r2SCAN+U predicts that triclinic Cs4FeRuO6 (space group No. 2) has a bulk modulus of 34 GPa.
rVV10 gives monoclinic Hf2NbSnS8 (space group No. 10) (uniaxially strained by +2% along [001]) a volume of 23 Å³/atom.